First-principles data

| Crystal | Symmetry | Theory | Result |
|---|---|---|---|
| La2Mn3Sn5 | Ibam | r2SCAN | unit cell volume (Z = 4) 972.0 Å³ |
| D4-ordered silver antimony ditelluride | - | r2SCAN | unit cell volume (Z = 16) 1813 Å³ |